First-principles data

[DFT (r2SCAN)] Ta₂Ni₀.₂₅Si₀.₇₅ (I4/mcm), disordered solid solution: mean nearest neighbour distances (Ta–Ni) = 2.62 Å, mean nearest neighbour distances (Ta–Si) = 2.64 Å, mean nearest neighbour distances (Ni–Ni) = 2.47 Å, mean nearest neighbour distances (Ni–Si) = 2.43 Å, mean nearest neighbour distances (Si–Si) = 2.54 Å